DFT results

EuIrPt (space group Imma, No. 74) | r²SCAN | cell volume V (12 atoms): 225.8 Å³ | volume per atom: 18.82 Å³
PtRu2Ti (space group P4/mmm, No. 123) | PET-OMat-S (machine-learned potential) | unit cell volume (Z = 1): 58.13 Å³
MnVAs2 (space group P-3m1) | PBE | volume of the conventional unit cell: 63.54 Å³ | number of formula units Z: 1
P2S3 (space group C2/m, No. 12) | r²SCAN+D4 | cell volume (20 atoms): 407.1 Å³ | volume per atom: 20.36 Å³
B2BrLaO4 (space group P-1, No. 2) | MACE-MPA-0 (machine-learned potential) | unit-cell volume (Z = 2): 232.4 Å³
BiCs5O (space group Immm, No. 71) | r²SCAN+rVV10 | conventional cell volume: 599.6 Å³ | number of atoms in the cell: 14
Cl2FLi3 (space group I4/mmm, No. 139) | MS2 | unit cell volume (Z = 2): 175.6 Å³ | volume per atom: 14.64 Å³
Ca2CdNSn (space group P4/mmm, No. 123) | r²SCAN+D3(BJ) | unit cell volume: 106.9 Å³ | number of atoms in the cell: 5 | volume per atom: 21.38 Å³
Zr4AlInN2 (space group P-6m2) | PBEsol | volume of the conventional unit cell (8 atoms): 132.6 Å³
GePdPtSi (space group Pmn2_1, No. 31) | PBEsol | volume of the conventional unit cell (Z = 2): 123.3 Å³
AsCaNSr2 (space group Imma, No. 74) | r²SCAN+rVV10 | cell volume (20 atoms): 486.0 Å³
H2MnO3 (space group Cc, No. 9) | r²SCAN+U+rVV10 | volume of the conventional unit cell (Z = 4): 180.5 Å³ | volume per atom: 7.520 Å³
In2S3Sb2Se3 (space group R3m, No. 160) | PET-OMAD-S+D3(BJ) (machine-learned potential) | volume of the conventional unit cell (hexagonal axes): 684.9 Å³ | number of formula units Z: 3
CaF2-type CoSi2 | PBEsol | conventional cell volume (Z = 4): 151.1 Å³ | volume per atom: 12.59 Å³
Ba2O6TaTl (space group Fm-3m, No. 225) | HSE06 | conventional cell volume: 594.3 Å³ | number of formula units Z: 4
As2BaGa2O7 (space group R32, No. 155) | MACE-MPA-0 (machine-learned potential) | volume of the conventional unit cell (hexagonal axes): 658.6 Å³ | number of formula units Z: 3 | volume per atom: 18.29 Å³
In2O2Te (space group I4/mmm, No. 139) | MACE-MPA-0 (machine-learned potential) | volume of the conventional unit cell (Z = 2): 179.8 Å³
InGa5TeSe5 (space group Cm) | r²SCAN+D3(BJ) | unit cell volume: 635.5 Å³ | number of atoms in the cell: 24
AgInTi3Zr3 (space group R3, No. 146) | TM | conventional cell volume (hexagonal axes, 24 atoms): 463.5 Å³
AlB2GaO6 (space group P2_1/c, No. 14) | r²SCAN | conventional cell volume: 319.6 Å³ | number of formula units Z: 4
Ca2ErPaSb4 (space group P2/m) | r²SCAN+rVV10 | cell volume (Z = 1): 244.6 Å³
Bi2Ga2InP (space group I-4m2, No. 119) | PBEsol | volume of the unit cell (12 atoms): 350.9 Å³
Ag2As (space group P4/nmm) | PET-OMat-S (machine-learned potential) | volume of the conventional unit cell (6 atoms): 115.2 Å³
Ag2Au (space group I4/mmm, No. 139) | SCAN | volume of the conventional unit cell: 101.7 Å³ | number of atoms in the cell: 6